Calculated properties

1. monoclinic RhSnTe(010) surface (space group P2_1/c), 9.9 Å film: HSE06 hybrid DFT calculated band gap Eg 0.00 eV
2. FeCr2S4 (space group C2/m), at 6 GPa: AM05 calculated band gap Eg 0.00 eV
3. orthorhombic Gd-123 (space group Pmmm): HSE06 hybrid DFT calculated band gap Eg 0.00 eV
4. Pd2HgCu3 (space group P4/mmm): optB86b-vdW calculated band gap Eg 0.00 eV
5. rhombohedral thallous hexafluorophosphate (space group R-3): HSE06 hybrid DFT calculated band gap Eg 7.36 eV
6. tetragonal Cs2SeI4 (space group I4/mmm), -1.5% biaxial strain in the (001) plane: HSE06 hybrid DFT calculated band gap Eg 2.30 eV
7. rhombohedral MgTiN2 (space group R-3m): HSE06 hybrid DFT calculated band gap Eg 1.31 eV
8. rhombohedral SbN9 (space group R-3), at 0.5 GPa: HSE06+D3 calculated band gap Eg 3.81 eV
9. trigonal Mn6CN2 (space group P-31m), at 10 GPa: HISS calculated band gap Eg 0.00 eV
10. Hf2Zr2NbS10 (space group P3m1): MGGAC calculated band gap Eg 0.00 eV
11. K3AlS3 (space group C2/m): HSE06 hybrid DFT calculated band gap Eg 4.03 eV
12. monoclinic CoNiSi2(001) surface (space group P2_1), 8.8 Å film: r2SCAN meta-GGA calculated band gap Eg 0.00 eV
13. Mg3NbPd4 (space group P4/mmm): r2SCAN meta-GGA calculated band gap Eg 0.00 eV
14. Cu2CoSiS4 (space group Pmn21): HSE06 hybrid DFT calculated band gap Eg 2.26 eV
15. KNaCdS2 (space group P2/c), on the lattice of KAgCdS2: HSE06 hybrid DFT calculated band gap Eg 2.43 eV
16. SrPb2IrO6 (space group P21/c): r2SCAN meta-GGA calculated band gap Eg 0.00 eV